First-principles data

Li₃TlTiS₄ (space group P4̄3m, cubic) by HSE06 hybrid DFT → theoretical lowest direct bandgap 3.60 eV, theoretical band-gap energy (incl. SOC) 3.51 eV, theoretical direct gap Eg,dir with spin-orbit coupling included 3.51 eV
Ba₂PaIrO₆ (space group Fm3̄m, cubic) by HSE06 hybrid DFT → theoretical lowest direct bandgap 3.15 eV, theoretical band-gap energy (incl. SOC) 2.88 eV, theoretical direct gap Eg,dir with spin-orbit coupling included 2.88 eV
Zn₃ZrS₅ (space group C2/m, monoclinic) by r2SCAN+rVV10 → theoretical lowest direct bandgap 1.16 eV
EuGdAgTe3 (space group P21/m) by HSE06 hybrid DFT → theoretical lowest direct bandgap 0.82 eV
Li₂CuHfO₄ (space group I4̄m2, tetragonal) by HSE06 hybrid DFT → theoretical lowest direct bandgap 2.94 eV, theoretical band-gap energy (incl. SOC) 2.90 eV
TiV2O6 (space group Pmn21) by r2SCAN+U → theoretical lowest direct bandgap 0.95 eV
ordered Mg₀.₂Zn₀.₈Te (space group P3m1, trigonal) by HSE06 hybrid DFT → theoretical lowest direct bandgap 2.17 eV, theoretical band-gap energy (incl. SOC) 1.86 eV, mass density 5.12 g/cm3, energy relative to the most stable decomposition products 14 meV atom⁻¹
BaMg₅Nb₅O₁₇(PO₄) (space group P1, triclinic), spin-unpolarized by r2SCANh → theoretical lowest direct bandgap 4.98 eV, mass density 4.16 g/cm3
disodium thiosulfate (Na₂S₂O₃) (space group P2₁/c, monoclinic) by HSE06 hybrid DFT → theoretical lowest direct bandgap 5.73 eV, theoretical band-gap energy (incl. SOC) 5.68 eV
Y₄AgBiS₈ (space group R3m, rhombohedral) by HSE06 hybrid DFT → theoretical lowest direct bandgap 2.95 eV, theoretical band-gap energy (incl. SOC) 2.55 eV, theoretical direct gap Eg,dir with spin-orbit coupling included 2.60 eV
C₂H₃F₂NO (space group P2₁/c, monoclinic) by HSE06 hybrid DFT → theoretical lowest direct bandgap 6.26 eV, theoretical band-gap energy (incl. SOC) 6.15 eV
Gd₂RuO₆ (space group C2/c, monoclinic) by HSE06 hybrid DFT → theoretical lowest direct bandgap 2.22 eV
Li₄TiTcO₆ (space group C2, monoclinic) by HSE06 hybrid DFT → theoretical lowest direct bandgap 3.11 eV
B1 lithium fluoride by vdW-DF-cx → theoretical lowest direct bandgap 9.07 eV [expt.: band gap 13.6 eV (NaCl structure)]
Rb₃Ce₂NdSe₆ (space group C2/m, monoclinic) by HSE06 hybrid DFT (remark: 4f levels left out) → theoretical lowest direct bandgap 3.17 eV
Ba₂BiInSe₅ (space group Cmc2₁, orthorhombic) by RPBE → theoretical lowest direct bandgap 1.34 eV
In₂CrWO₈ (space group Cmmm, orthorhombic) by HSE06 hybrid DFT → theoretical lowest direct bandgap 2.41 eV, theoretical band-gap energy (incl. SOC) 2.38 eV
CaGe2VO7 (space group C2) by HSE06 hybrid DFT → theoretical lowest direct bandgap 3.26 eV
Ba₃GeO₅ (space group P4̄3m, cubic) by HSE06 hybrid DFT → theoretical lowest direct bandgap 3.86 eV, theoretical band-gap energy (incl. SOC) 3.85 eV
YTaRh₂Sb₂ (space group Pmn2₁, orthorhombic) by HSE06 hybrid DFT → theoretical lowest direct bandgap 1.39 eV, theoretical band-gap energy (incl. SOC) 1.17 eV, theoretical direct gap Eg,dir with spin-orbit coupling included 1.38 eV
BaMoF₈ (space group P422, tetragonal) by HSE06 hybrid DFT → theoretical lowest direct bandgap 4.18 eV, theoretical band-gap energy (incl. SOC) 3.94 eV
NaLaZr2O6 (space group Imm2) by HSE06 hybrid DFT → theoretical lowest direct bandgap 5.38 eV, theoretical band-gap energy (incl. SOC) 5.26 eV
K₅NaO₂Cl₂ (space group Amm2, orthorhombic) by HSE06 hybrid DFT → theoretical lowest direct bandgap 2.65 eV, theoretical band-gap energy (incl. SOC) 2.65 eV
HfVO₄ (space group P2/c, monoclinic) by HSE06 hybrid DFT → theoretical lowest direct bandgap 2.94 eV, theoretical band-gap energy (incl. SOC) 2.78 eV